At the HSE06 + spin-orbit coupling level, electrons in Ba2Sc2(B2O5)(BO3)2 (C2/c) shows a (S²σ/τ)_max at T = 300 K of 9.3 ×10¹⁰ W/(m K² s), a (S²σ/τ)_max at T = 600 K of 14 ×10¹⁰ W/(m K² s) and a (S²σ/τ)_max at T = 900 K of 18 ×10¹⁰ W/(m K² s). According to r2SCAN + spin-orbit coupling, electrons as charge carriers in In6Se7 (P21/m) (remark: The undoped crystal's own electrons and holes change the coefficient by 10 μV/K or more up to 10¹⁸ per cm³ at 300 K, up to 10¹⁹ at 600 K and up to 10²⁰ at 900 K, and the second set's often at heavier doping and lower temperature too. Those values hang on the gap, and on giving electrons and holes the same relaxation time. r2SCAN usually makes a gap too narrow. HSE06 gives these bands a gap of 0.30 eV) has a maximum PF/τ at 300 K with a Seebeck coefficient of at least 100 μV/K in magnitude of 2.5 ×10¹⁰ W/(m K² s). At the HSE06 + spin-orbit coupling level, hole-type charge carriers in HfLi2O3 (C2/c) shows a (S²σ/τ)_max at T = 300 K of 16 ×10¹⁰ W/(m K² s), a (S²σ/τ)_max at T = 600 K of 37 ×10¹⁰ W/(m K² s) and a (S²σ/τ)_max at T = 900 K of 47 ×10¹⁰ W/(m K² s). According to r2SCAN + spin-orbit coupling, electrons as charge carriers in NASICON-type AgZr2P3O12 (remark: The electrons are so heavy that they may hop rather than move in bands, which the calculation assumes) has a (S²σ/τ)_max at T = 300 K of 5.8 ×10¹⁰ W/(m K² s), a (S²σ/τ)_max at T = 600 K of 6.9 ×10¹⁰ W/(m K² s) and a (S²σ/τ)_max at T = 900 K of 8.6 ×10¹⁰ W/(m K² s). According to r2SCAN + spin-orbit coupling, electrons in Bi2S3 (R-3m) (remark: The undoped crystal's own electrons and holes change the coefficient by 10 μV/K or more up to 10¹⁸ per cm³ at 600 K and up to 10¹⁹ at 900 K, and the second set's often at heavier doping and lower temperature too. Those values hang on the gap, and on giving electrons and holes the same relaxation time. r2SCAN usually makes a gap too narrow. HSE06 gives these bands a gap of 0.61 eV) has a (S²σ/τ)_max at T = 300 K of 2.8 ×10¹⁰ W/(m K² s), a (S²σ/τ)_max at T = 600 K of 8.3 ×10¹⁰ W/(m K² s) and a (S²σ/τ)_max at T = 900 K of 13 ×10¹⁰ W/(m K² s). According to r2SCAN + spin-orbit coupling, holes in Ga2Te3 (I41md) (remark: The undoped crystal's own electrons and holes change the coefficient by 10 μV/K or more up to 10¹⁸ per cm³ at 900 K, and the second set's often at heavier doping and lower temperature too. Those values hang on the gap, and on giving electrons and holes the same relaxation time. r2SCAN usually makes a gap too narrow. HSE06 gives these bands a gap of 1.41 eV) has a maximum PF/τ at 300 K with a Seebeck coefficient of at least 100 μV/K in magnitude of 2.7 ×10¹⁰ W/(m K² s) and a maximum PF/τ at 600 K with a Seebeck coefficient of at least 100 μV/K in magnitude of 14 ×10¹⁰ W/(m K² s). According to r2SCAN + spin-orbit coupling, electrons as charge carriers in AuAgY2O4 (P-6m2) has a (S²σ/τ)_max at T = 300 K of 3.8 ×10¹⁰ W/(m K² s), a (S²σ/τ)_max at T = 600 K of 7.9 ×10¹⁰ W/(m K² s) and a (S²σ/τ)_max at T = 900 K of 12 ×10¹⁰ W/(m K² s). At the HSE06 + spin-orbit coupling level, electrons as charge carriers in γ′-GaSe (R-3m) shows a maximum PF/τ at 300 K with a Seebeck coefficient of at least 100 μV/K in magnitude of 1.9 ×10¹⁰ W/(m K² s). At the r2SCAN + spin-orbit coupling level, hole-type charge carriers in C10H8AgClN2 (C2/c) shows a (S²σ/τ)_max at T = 300 K of 18 ×10¹⁰ W/(m K² s), a (S²σ/τ)_max at T = 600 K of 26 ×10¹⁰ W/(m K² s) and a (S²σ/τ)_max at T = 900 K of 29 ×10¹⁰ W/(m K² s). At the HSE06 + spin-orbit coupling level, hole-type charge carriers in GaBe2CuSe4 (I-42m) shows a maximum PF/τ at 300 K with a Seebeck coefficient of at least 100 μV/K in magnitude of 8.4 ×10¹⁰ W/(m K² s). At the HSE06 + spin-orbit coupling level, hole-type charge carriers in ZnCaAs (C2/m) shows a maximum PF/τ at 300 K with a Seebeck coefficient of at least 100 μV/K in magnitude of 5.3 ×10¹⁰ W/(m K² s) and a maximum PF/τ at 600 K with a Seebeck coefficient of at least 100 μV/K in magnitude of 18 ×10¹⁰ W/(m K² s). According to r2SCAN + spin-orbit coupling, electrons in Cu2ZnSiTe2Se2 (C2) (remark: The undoped crystal's own electrons and holes change the coefficient by 10 μV/K or more up to 10¹⁸ per cm³ at 900 K, and the second set's often at heavier doping and lower temperature too. Those values hang on the gap, and on giving electrons and holes the same relaxation time. r2SCAN usually makes a gap too narrow. HSE06 gives these bands a gap of 1.24 eV) has a maximum PF/τ at 300 K with a Seebeck coefficient of at least 100 μV/K in magnitude of 4.9 ×10¹⁰ W/(m K² s). At the HSE06 + spin-orbit coupling level, hole-type charge carriers in Ge2As2Te5 (P-3m1) shows a (S²σ/τ)_max at T = 300 K of 34 ×10¹⁰ W/(m K² s), a (S²σ/τ)_max at T = 600 K of 68 ×10¹⁰ W/(m K² s) and a (S²σ/τ)_max at T = 900 K of 85 ×10¹⁰ W/(m K² s). According to HSE06 + spin-orbit coupling, electrons as charge carriers in PdBaAs2 (Cmcm) has a (S²σ/τ)_max at T = 600 K of 0.0043 ×10¹⁰ W/(m K² s) and a (S²σ/τ)_max at T = 900 K of 0.73 ×10¹⁰ W/(m K² s). According to r2SCAN + spin-orbit coupling, electrons as charge carriers in ScCuCaSe3 (P21/m) (remark: The undoped crystal's own electrons and holes change the coefficient by 10 μV/K or more up to 10¹⁸ per cm³ at 600 K and up to 10¹⁹ at 900 K, and the second set's often at heavier doping and lower temperature too. Those values hang on the gap, and on giving electrons and holes the same relaxation time. r2SCAN usually makes a gap too narrow. HSE06 gives these bands a gap of 1.21 eV) has a (S²σ/τ)_max at T = 300 K of 6.3 ×10¹⁰ W/(m K² s), a (S²σ/τ)_max at T = 600 K of 13 ×10¹⁰ W/(m K² s) and a (S²σ/τ)_max at T = 900 K of 18 ×10¹⁰ W/(m K² s). At the r2SCAN + spin-orbit coupling level, electrons as charge carriers in ε-Tm2S3 shows a (S²σ/τ)_max at T = 300 K of 32 ×10¹⁰ W/(m K² s), a (S²σ/τ)_max at T = 600 K of 56 ×10¹⁰ W/(m K² s) and a (S²σ/τ)_max at T = 900 K of 70 ×10¹⁰ W/(m K² s).